| crystal | symmetry | theory | result |
|---|---|---|---|
| V2RhPd2Pt | Pmc21 | r2SCAN | energy above hull 51 meV/atom; cohesive energy 5.17 eV/atom; states at Fermi level 0.81 per eV per atom; unenhanced Sommerfeld coefficient 11.52 mJ/(mol K²); density 11.83 g/cm³; formation energy with spin-orbit coupling -0.390 eV/atom |
| La₂Mn₃FeSi₄ | P4̄m2, no. 115 | r2SCAN | energy above hull 12 meV/atom; cohesive energy 4.68 eV/atom; states at Fermi level 0.27 per eV per atom; unenhanced Sommerfeld coefficient 6.4 mJ/(mol K²); density 5.65 g/cm³ |